r²SCAN gives Sr3Ag4Sn7 (space group C2/m) an electronic DOS at the Fermi energy of 0.35 per eV per atom. r²SCAN predicts that Zr2Nb7Pb (space group R-3m) has a net magnetic moment μ of 0.0 μB/atom. r²SCAN gives Y2Pd5Au (space group Pbam) a perceptual lightness L* of 79, a CIELAB a* of 1, a CIELAB b* of -3 and a CIE 1976 a,b chroma of 3. r²SCAN predicts that Cs2TlF6 (space group Fm-3m) has an average Cs Bader charge of 0.94 e, an average Tl Bader charge of 1.97 e and an average F Bader charge of -0.64 e. r²SCAN gives MgCuGa5 (space group P4/mmm) a C11 of 101 GPa, a C12 of 42.4 GPa, a C13 of 62.0 GPa, a C33 of 86.3 GPa, a C44 of 4.0 GPa and a C66 of 8.8 GPa. r2SCAN-L gives a neutral vacant titanium site (Va_Ti) in Al2 Mo2 Ti1 (space group P4/mbm) (periodic cell with 30 atoms) an electronic density of states near the Fermi level (within about 0.4 eV) of 0.492 states/eV per atom. In the lab, Bi2Te3 (tellurobismuthite, R-3m) at ambient pressure shows a band gap of 0.15 eV. DFT-LDA predicts that tellurobismuthite (Bi2Te3) (pressure: 4.5 GPa) (remark: doubtful: the gap is so narrow that the bands may be crossed or inverted) has a calculated bandgap energy of 0.1 eV. r²SCAN gives Eu1 Ge1 Li2 S4 (space group I-42m) a S 3p electron count per atom (filled states) of 4.8 and a band center ε_3p − E_VBM of occupied S states of -4.08 eV. r²SCAN gives Pd1 Pt1 Y2 (space group P21/m) a worst-axis resistivity scaling figure of merit ρ_0 × λ of 23.5 ×10⁻¹⁶ Ω m². r²SCAN gives Br3 C6 Ce5 (space group C2/m) a net magnetic moment μ of 0.0 μB/atom. an optimally tuned hybrid (PBE-based, with a spin-orbit correction) predicts that Ba1 Bi2 O6 (space group P-31m) has a calculated lowest direct band gap minus fundamental band gap from the optimally tuned hybrid of 0.02 eV. HSE06, as a correction to r2SCAN+rVV10 predicts that the (3-1-21) facet of B6 O12 U1 (space group R-3) (remark: about 1.4 eV less on a face of like energy) has a surface IP (HSE06) of 9.75 eV and an electron affinity χ of the lowest-energy surface calculated with HSE06 of 5.96 eV. r2SCAN+rVV10 predicts that R3m BaTiO3(11-20) on Pnma Sb2Se3(100) has a work of separation W_sep of 0.55 J m⁻², a closest atomic contact across the interface of 2.99 Å and a potential step due to the interface dipole of -0.06 eV. r2SCAN+rVV10 predicts that the Pt(110)/Pb2ZrTiO6(110) [perovskite (100)] interface has a closest atomic contact across the interface of 2.12 Å and a potential step due to the interface dipole of 1.15 eV. r2SCAN with HSE06 band edges predicts that silver-site nickel (Ni_Ag) in Ag3 N1 O3 Se1 (space group R3c) (at the chemical potentials of the host's decomposition phases) has a defect formation energy ΔH_D,q (q = +1, E_F = E_V) of 0.55 eV, a defect formation energy ΔH_D,q (q = 0, E_F = E_V) of 1.92 eV and a defect formation energy ΔH_D,q (q = -1, E_F = E_V) of 4.27 eV. r²SCAN predicts that In3 Zn2 (space group P63/mmc) has a formation enthalpy of 0.0 eV atom⁻¹. r²SCAN predicts that Ba1 P1 Tl1 (space group Pnma) has a cell volume per atom of 32 Å³/atom. PET-OMAD-S (machine-learned potential) gives Ge1 Ni2 Sc2 (space group Immm) (under biaxial strain of +1% in the (010) plane) an E_strained − E_unstrained of 1.868 meV atom⁻¹ and an average in-plane stress (tensile positive) of 1.941 GPa. r2SCAN+rVV10 with HSE06 band edges predicts that CuBSe2(101)/Ca4Sb2O(001) has a valence band discontinuity ΔE_v (positive if higher in CuBSe2) of -0.32 eV and a conduction band discontinuity ΔE_c (positive if higher in CuBSe2) of 0.66 eV. r2SCAN with HSE06 band edges predicts that cadmium-site lithium (Li_Cd) in Cd2 S3 Zn1 (space group Imm2) has a (0/1+) defect level above the top of the valence band of 0.06 eV, a (0/1+) defect level below the bottom of the conduction band of 2.30 eV, a (1−/0) defect level above the top of the valence band of 0.26 eV and a (1−/0) defect level below the bottom of the conduction band of 2.10 eV. the study of a defect (r2SCAN, against HSE06's band edges) predicts that an interstitial zinc atom (Zn_i) in Ag1 Cu2 Sb1 Se4 (space group I-42m) has a defect formation enthalpy at mid-gap E_F under the growth conditions most favourable to the defect of 1.73 eV and a midgap interstitial formation energy E_form relative to the elemental phase of 0.29 eV. r2SCAN+U predicts that Co1 O3 Zn1 (space group C2/c) has a r.m.s. amplitude of vibration of zinc parallel to the a axis at 298 K of 0.085 Å, a r.m.s. amplitude of vibration of zinc parallel to the b axis at 298 K of 0.081 Å, a Zn c-axis RMS displacement at 298 K of 0.080 Å, a r.m.s. amplitude of vibration of cobalt parallel to the a axis at 298 K of 0.064 Å, a r.m.s. amplitude of vibration of cobalt parallel to the b axis at 298 K of 0.059 Å and a Co c-axis RMS displacement at 298 K of 0.054 Å. r2SCAN+SOC gives TiIr2In (space group I4/mmm) (on the lattice of HfIr2In) an electronic density of states near the Fermi level (within about 0.2 eV) of 0.301 states/eV per atom and a Fermi-surface average of v_F of 6.500 10⁵ m/s. GGA-PBEsol gives Al2 Cu1 Ti1 (space group P4mm) an electronic density of states near the Fermi level (within about 0.2 eV) of 0.668 states/eV per atom, a Fermi-surface average of v_F of 3.757 10⁵ m/s, a Hill-averaged shear modulus G_H of 47.86 GPa, a Hill-averaged Young's modulus of 126.4 GPa, a second-order elastic constant C11 of 159.9 GPa and a second-order elastic constant C12 of 91.43 GPa. r2SCAN+rVV10 predicts that the ZrB2(10-11)/ZnO2H2(001) interface (remark: this method failed a lab check: work of separation) has a work of separation W_sep of 1.78 J m⁻². r2SCAN+rVV10 predicts that ScInTe2 (space group R3m) has a B_0 of 36 GPa. r²SCAN gives Ca2 Co1 Cu1 N2 (space group Pmmm) a formation enthalpy of -0.7 eV atom⁻¹. r²SCAN gives ordered K1.5Na0.5PuO3 (space group C2/m) an effective density of states for holes at T = 300 K of 1e+20 cm⁻³, a separation of the two highest valence bands in the VBM spin channel of 0.24 eV and an energy spacing ΔE between the α- and β-spin valence-band tops of 2.31 eV. r²SCAN predicts that SnGe7 (space group P-43m) has a spectral reflectance R(λ) at 450 nm of 44 %, a spectral reflectance R(λ) at 550 nm of 43 %, a spectral reflectance R(λ) at 633 nm of 44 % and a spectral reflectance R(λ) at 650 nm of 45 %. HISS predicts that As1 Co1 O4 (space group Imma) has a calculated largest energy gap near the Fermi level of 5.312 eV and a calculated energy gap between occupied and unoccupied states of 5.312 eV. r2SCAN+rVV10 with HSE06 band edges gives a vacant oxygen site (Va_O) in orthorhombic PbO (in the growth limit that most favours this defect) (remark: further charges may be stable) an E_form (E_F at midgap) of 0.23 eV. r2SCAN with HSE06 band edges gives gallium-site magnesium (Mg_Ga) in chalcopyrite Ga0.5Al0.5P (in the growth limit that most favours this defect) an E_form (E_F at midgap) of 0.56 eV.